Calculated properties

Task: estimate the DFT (r2SCAN) result for rhombohedral LuBi3O6 [R-3, No. 148].
Answer: electron Frohlich coupling 3.19, electron polaron binding 162 meV, electron polaron mass 2.6 m_e, hole Frohlich coupling 3.58, hole polaron binding 183 meV and hole polaron mass 3.7 m_e

Task: estimate the r²SCAN+rVV10 and r²SCAN result for InAsS3 [Cmc21].
Answer: electron Frohlich coupling 1.31, electron polaron binding 38 meV, electron polaron mass 0.64 m_e, hole Frohlich coupling 1.53, hole polaron binding 44 meV and hole polaron mass 1.0 m_e

Task: estimate the DFT (r2SCAN) result for monoclinic SrHfSiO5 [C2/c, No. 15].
Answer: electron Frohlich coupling 4.12, electron polaron binding 215 meV, electron polaron mass 2.1 m_e and mean longitudinal polar phonon 49 meV

Task: estimate the DFT (r2SCAN) result for monoclinic LiHoO2 [P21/c, No. 14].
Answer: electron Frohlich coupling 1.96, electron polaron binding 143 meV, electron polaron mass 0.68 m_e and mean longitudinal polar phonon 71 meV

Task: estimate the r²SCAN+rVV10 and r²SCAN result for hexagonal RbYTe2 [P63/mmc, No. 194].
Answer: electron Frohlich coupling 1.56, electron polaron binding 34 meV and electron polaron mass 0.70 m_e

Q: What does DFT (r2SCAN) give for tetragonal Ca2ThSi8O20 [I422, No. 97]?
A: The electron Frohlich coupling is 2.58, the electron polaron binding is 185 meV, the electron polaron mass is 0.91 m_e and the mean longitudinal polar phonon is 69 meV.

Task: estimate the r²SCAN+rVV10 and r²SCAN result for monoclinic AlCl3 [C2/m, No. 12].
Answer: electron Frohlich coupling 2.44, electron polaron binding 124 meV, electron polaron mass 1.6 m_e, hole Frohlich coupling 3.19, hole polaron binding 163 meV and hole polaron mass 3.3 m_e

Task: estimate the DFT (r2SCAN) result for La3Si2O7Cl3 [P21].
Answer: electron Frohlich coupling 18.1, hole Frohlich coupling 8.31 and mean longitudinal polar phonon 45 meV

Q: What does DFT (r2SCAN) give for monoclinic NaClO4·H2O [C2/c, No. 15]?
A: The electron Frohlich coupling is 4.24, the electron polaron binding is 189 meV, the electron polaron mass is 1.6 m_e, the hole Frohlich coupling is 18.1 and the mean longitudinal polar phonon is 42 meV.

Q: What does DFT (r2SCAN) give for SrB5O7F3 [Cmc21]?
A: The electron Frohlich coupling is 2.59, the electron polaron binding is 206 meV, the electron polaron mass is 1.0 m_e, the hole Frohlich coupling is 7.09 and the mean longitudinal polar phonon is 76 meV.

Task: estimate the DFT (r2SCAN) result for tetragonal SmAsO4 [I41/amd, No. 141].
Answer: electron Frohlich coupling 2.01, electron polaron binding 124 meV, electron polaron mass 0.69 m_e and mean longitudinal polar phonon 60 meV

Task: estimate the r²SCAN+rVV10 and r²SCAN result for ZnInAsSe [R3m].
Answer: electron Frohlich coupling 0.173, electron polaron binding 4.8 meV, electron polaron mass 0.068 m_e, hole Frohlich coupling 0.419, hole polaron binding 12 meV and hole polaron mass 0.45 m_e

Q: What does r²SCAN+rVV10 and r²SCAN give for trigonal SrBr2·6H2O [P321, No. 150]?
A: The electron Frohlich coupling is 3.34, the electron polaron binding is 129 meV, the electron polaron mass is 0.86 m_e, the hole Frohlich coupling is 8.67 and the mean longitudinal polar phonon is 37 meV.

Q: What does DFT (r2SCAN) give for orthorhombic In2Mo3O12 [Pbcn, No. 60]?
A: The electron Frohlich coupling is 9.36 and the mean longitudinal polar phonon is 51 meV.

Task: estimate the DFT (r2SCAN) result for rhombohedral Ca4PtO6 [R-3c, No. 167].
Answer: electron Frohlich coupling 4.42, electron polaron binding 262 meV and mean longitudinal polar phonon 55 meV

Task: estimate the DFT (r2SCAN) result for monoclinic DyWO4Cl [C2/m, No. 12].
Answer: electron Frohlich coupling 3.82, electron polaron binding 182 meV, electron polaron mass 3.3 m_e and mean longitudinal polar phonon 45 meV

Q: What does r²SCAN+U give for orthorhombic Na2NiO2 [Cmc21, No. 36]?
A: The electron Frohlich coupling is 4.44, the electron polaron binding is 232 meV and the mean longitudinal polar phonon is 51 meV.

Q: What does DFT (r2SCAN) give for orthorhombic RbOH·H2O [Cmc21, No. 36]?
A: The electron Frohlich coupling is 3.59, the electron polaron binding is 168 meV, the electron polaron mass is 1.0 m_e and the mean longitudinal polar phonon is 44 meV.

Task: estimate the r²SCAN+rVV10 and r²SCAN result for orthorhombic Ba(OH)2·H2O [Pmc21, No. 26].
Answer: electron Frohlich coupling 2.96, electron polaron binding 158 meV, electron polaron mass 0.94 m_e and mean longitudinal polar phonon 51 meV

Q: What does r²SCAN+rVV10 and r²SCAN give for monoclinic CdSnAsP [Cc, No. 9]?
A: The electron Frohlich coupling is 0.061, the electron polaron binding is 2.0 meV, the electron polaron mass is 0.040 m_e, the hole Frohlich coupling is 0.142, the hole polaron binding is 4.6 meV and the mean longitudinal polar phonon is 32 meV.

Task: estimate the DFT (r2SCAN) result for triclinic La(SeO3)F [P-1, No. 2].
Answer: electron Frohlich coupling 7.00, hole Frohlich coupling 7.31 and mean longitudinal polar phonon 48 meV

Task: estimate the r²SCAN+rVV10 and r²SCAN result for tetragonal Sr4GeP4 [P42/nmc, No. 137].
Answer: electron Frohlich coupling 1.23, electron polaron binding 41 meV, electron polaron mass 0.94 m_e, hole Frohlich coupling 1.42, hole polaron binding 47 meV and hole polaron mass 1.5 m_e

Task: estimate the DFT (r2SCAN) result for trigonal ordered Mg0.125Zn0.875O [P3m1, No. 156].
Answer: electron Frohlich coupling 0.854, electron polaron binding 62 meV, electron polaron mass 0.27 m_e, hole Frohlich coupling 2.26, hole polaron binding 166 meV and hole polaron mass 3.2 m_e

Q: What does DFT (r2SCAN) give for tetragonal Li6Si2O7 [P-421m, No. 113]?
A: The electron Frohlich coupling is 2.78, the electron polaron binding is 233 meV, the electron polaron mass is 1.2 m_e and the mean longitudinal polar phonon is 81 meV.